Calculated properties

Formula	Symmetry	Method	Result
Ag3GeF9	No. 15	r2SCAN	conventional cell volume 766.5 Å³; number of atoms in the cell 52; volume per atom 14.74 Å³
SnBi2Te4 (tin bismuth telluride)	No. 119	rev-vdW-DF2	conventional cell volume (Z = 2) 512.4 Å³
intermetallic RuNi8	No. 139	HSE12s	unit cell volume (18 atoms) 220.0 Å³
SnHfV2S8	P2/m	r²SCAN+D3(BJ)	unit cell volume (Z = 1) 242.1 Å³